compound, symmetry, case, method, remark, result
orthorhombic Ba₂La₂Mn₄O₁₁, Cmmm, at 600 kelvin, r2SCAN+U, -, third-order force as a percentage of the second-order force for classical thermal displacements 22; 100 × τ_4ph⁻¹/τ_total⁻¹ for heat-carrying modes 11; wave-like tunneling share of κL in percent 28
trigonal I₂Yb, P-3m1, -, r2SCAN+rVV10 and r2SCAN, -, Fröhlich coupling constant α for electrons 1.45; electron-polaron binding energy Eb 22 meV; polaron mass for electrons 0.75 m_e; ⟨ħω_LO⟩ 15 meV
NaMgBO3, C2/c, -, r2SCAN meta-GGA, -, surface V_O formation energy 6.04 eV
monoclinic HfO2, P21/c, In on Hf's site next to Lu on Hf's site, HSE06 hybrid DFT, the host may rearrange around In_Hf–Lu_Hf(0), transition level ε(0/-2) measured from the VBM 1.26 eV; transition level ε(0/-2) measured down from the CBM 4.42 eV
SrCaBi4, Pm, -, r2SCAN+rVV10, -, elastic constant C11 70.6 GPa; elastic constant C12 38.6 GPa; elastic constant C13 16.0 GPa; elastic constant C22 70.0 GPa; elastic constant C23 25.4 GPa; elastic constant C33 51.5 GPa
monoclinic AuGa₁₆Se₁₆Sr₇Te₁₆, P2, -, r2SCAN meta-GGA, -, atomic volume 30.5 Å3/atom
trigonal Ag₃Pt₂Sc₄, P-3m1, -, r2SCAN meta-GGA, -, Sc 3d PDOS at EF (states/eV/Sc atom) 0.85; Pt 5d PDOS at EF (states/eV/Pt atom) 0.13; Ag 4d PDOS at EF (states/eV/Ag atom) 0.046
cubic MgZr₃, Pm-3m, -, r2SCAN meta-GGA, -, magnetic moment per atom 0.00 μB/atom
triclinic CuMgO₈P₂Sr, P-1, -, r2SCAN meta-GGA, -, bulk modulus K 96 GPa
GaAlSb2, I-42d, -, r2SCAN meta-GGA, -, large-polaron binding energy for holes 3 meV; Fröhlich binding energy for electrons 2 meV
cubic Cu(100)/tetragonal WO₃(001) stack, -, -, r2SCAN+rVV10, this method failed a lab check: work of separation, ideal work of separation 0.972 J/m²
monoclinic Ba₂N₃Ta, C2/c, -, r2SCAN meta-GGA, -, linear thermal expansion coefficient αa at room temperature 7.0 ppm/K; αb (300 K) 11.7 ppm/K; axial thermal expansivity αc at room temperature 12.8 ppm/K
Cr2RuRh, Cm, -, r2SCAN meta-GGA, -, local magnetic moment on Ru 0.09 μ_B
tetragonal Hf₃MnV₈, P-4m2, "double counting: fixed, bands: r2scan, kelvin: 600", r2SCAN+DMFT at 600 K with a fixed double counting, -, magnetic-ion share of the DMFT DOS at the gap edge where that share is smaller (0 if gapless or if a wide band sets the gap) 0.00 %
monoclinic Ca₂PuSrTe₄, P2/m, -, r2SCAN+rVV10, -, magnitude of the Pu spin magnetic moment with spin-orbit coupling 5.25 μ_B; net spin moment with SOC 5.75 μB per formula unit
ScPt4In3, I4/mmm, -, r2SCAN meta-GGA, -, D(EF) with spin-orbit interaction 0.30 per eV per atom
trigonal AlIrO₆Sc, P-31c, at 300 kelvin, r2SCAN meta-GGA, -, frequency at 50% cumulative lattice thermal conductivity 73 cm^-1; frequency at 90% cumulative lattice thermal conductivity 185 cm^-1
orthorhombic CuSe₂Sr, Cmcm, -2.4% biaxial strain parallel to (001), AM05, -, "near-Fermi-level density of states (DOS, window half-width ≈ 0.2 eV) 0.140 states/eV per atom"
orthorhombic B₆La₃Ru₈, Fmmm, -, r2SCAN meta-GGA, -, shear modulus of elasticity 73.8 GPa; E 197 GPa; Poisson's ratio 0.33; crystal density 8.98 g/cc; bulk modulus under hydrostatic loading 198 GPa; elastic anisotropy index Aᵁ 0.18
HfOS, P213, Nb on Hf's site, r2SCAN with HSE06 band edges, -, number of unpaired spins in charge state +1 0.00; number of unpaired spins in charge state 0 1; number of unpaired spins in charge state -1 2
trigonal INaO₆V, P312, -, r2SCAN meta-GGA, -, nearest-neighbour I–O distance 1.90 Å; nearest-neighbour V–O distance 1.93 Å; nearest-neighbour Na–O distance 2.47 Å
trigonal F₃Y, P-3c1, "(10-10) slab, F termination above YF, F and F, from the bulk band edges", HSE06 hybrid DFT, -, surface IP 9.47 eV
hexagonal BaBr₂, P-62m, -1.5% axial strain in the [1-100] direction, r2SCAN meta-GGA, -, elastic strain energy 0.766 meV/atom; σ_uniaxial (tensile > 0) -0.475 GPa
monoclinic PS₂, C2, -, r2SCAN with spin–orbit coupling, -, spin splitting of the valence band 1 meV; conduction-band spin splitting 0.00 meV; conduction band spin splitting parameter αc 0.06 eV Å